Mg2ZrZn4 [Immm] by DFT (r2SCAN) -> interband ε2 at 3 eV 16, interband ε2 at 5 eV 5.6
Co3Ga2Al [P4/mmm] by DFT (r2SCAN) -> CIELAB lightness 74, colour parameter a* 1, colour coordinate b* 5, CIELAB chroma C* 5
monoclinic Fe₂Rh₃ [C2/m, No. 12] by DFT (r2SCAN) -> unscreened plasma frequency 3.90 eV, vF,rms 2.84 ×10⁵ m/s, figure of merit ρ0λ 10.0 ×10⁻¹⁶ Ω m², plasma frequency along the direction where it is lowest 2.25 eV, Drude plasma energy (maximum over directions) 5.40 eV, figure of merit ρλ along the optimal transport axis 5.71 ×10⁻¹⁶ Ω m²
monoclinic gallium tantalate [C2/m, No. 12], (110) facet, slab thickness = 7.2 Å by SCAN (remark: doubtful: it includes the strain energy of another functional's geometry) -> E_surf 0.86 J/m²
Ga2Ti2Sn2O9 [P21] by DFT (r2SCAN) -> net spin moment 0.00 Bohr magnetons per atom
AlB2-type tantalum diboride by PBEsol + spin-orbit coupling -> electrical resistivity along the a axis at 300 K 11 μΩ cm, c-axis resistivity at 300 K 10 μΩ cm; vs experiment: resistivity 32.5 μΩ cm (298 K, probably sintered sample), resistivity 14 μΩ cm (298 K, probably sintered sample)
orthorhombic Ho₃Rh₃Ga₈ [Immm, No. 71], (123) facet by DFT (r2SCAN) -> E_vac − EF 4.21 eV
rhombohedral ScNbAs₂ [R3m, No. 160] by DFT (r2SCAN) -> position of the reflectivity dip 460 nm, minimum reflectance of the dip 40 %
hexagonal ordered W₀.₅Mo₀.₅S₂ [P-6m2, No. 187], fluorine on the sulfur site (FS), 2g (0, 0, 0.38), in the defect's most favourable growth limit by r2SCAN+rVV10 with HSE06 band edges -> E_f(q = +1, EF = E_VBM) 0.92 eV, E_f(q = 0, EF = E_VBM) 1.42 eV, E_f(q = -1, EF = E_VBM) 2.78 eV
monoclinic LaVOS₂ [C2/m, No. 12] by DFT (r2SCAN) -> maximum integrated spin magnetization within an atomic sphere 1.75 μB
RuAl(110) on an YF₃(001) substrate by r2SCAN+rVV10 with HSE06 band edges -> electron Schottky barrier 4.16 eV
orthorhombic ordered Hf₁.₅Ti₁.₅Au [Pmmm, No. 47], superlattice with 1/1 periodicity by DFT (PBEsol) -> formation energy -0.26 eV atom⁻¹
cubic MnRhCuSn [F-43m, No. 216] by DFT (r2SCAN) -> Mn 3d PDOS at EF (states/eV/Mn atom) 0.39, Rh 4d PDOS at EF (states/eV/Rh atom) 0.51, Cu 3d PDOS at EF (states/eV/Cu atom) 0.12, Sn 5s PDOS at EF (states/eV/Sn atom) 0.053, Sn 5p PDOS at EF (states/eV/Sn atom) 0.43
2H-gold, -1% uniaxial strain parallel to [11-20] by DFT (r2SCAN) -> mean density of states in a window of roughly ±0.2 eV centred on EF 0.277 states/eV per atom, ⟨vF⟩ 14.04 10⁵ m/s
ordered Hf₀.₅Zr₀.₅O₂ [Pc, No. 7], complex of yttrium on the hafnium site and lanthanum on the zirconium site (YHf–LaZr), ordered alloy by hybrid DFT (HSE06) (remark: the host may rearrange around La_Zr–Y_Hf(+2); shallow levels aren't counted) -> highest thermodynamically stable charge state 2 e
monoclinic SmHoNCl₃ [C2/m, No. 12] by r2SCAN+rVV10 -> mean Bader charge on samarium atoms 2.04 e, mean Bader charge on holmium atoms 1.99 e, mean Bader charge on nitrogen atoms -1.77 e, mean Bader charge on chlorine atoms -0.75 e